| compound | space group | system | method | remark | result |
|---|---|---|---|---|---|
| CaPdF6 | R-3 | holes | r²SCAN + spin-orbit coupling | The holes are so heavy that they may hop rather than move in bands, which the calculation assumes | thermoelectric power (TEP) at 600 K with doping of 1e+18 per cubic centimetre 872 μV/K; thermoelectric power (TEP) at 600 K with doping of 1e+19 per cubic centimetre 674 μV/K; thermoelectric power (TEP) at 600 K with doping of 1e+20 per cubic centimetre 475 μV/K; thermoelectric power (TEP) at 600 K with doping of 1e+21 per cubic centimetre 275 μV/K |
| 1L-GeSe/1L-HgI$_{2}$ | - | - | r²SCAN+rVV10 | - | binding energy per unit area 12.72 meV Å⁻²; van der Waals gap 3.431 Å; interfacial dipole shift 0.011 eV |
| HfRuI6 | P-31m | -0.75% biaxial strain in the (0001) plane | r²SCAN+D3(BJ) | - | lowest Γ-point phonon frequency excluding acoustic modes (imaginary reported as negative) -46.21 1/cm |
| telluronevskite (Bi$_{3}$TeSe$_{2}$) | - | - | r²SCAN+rVV10 | - | L* value 82; CIELAB red-green coordinate a* -2; CIE 1976 b* coordinate -4; chroma (C*$_{ab}$) 5 |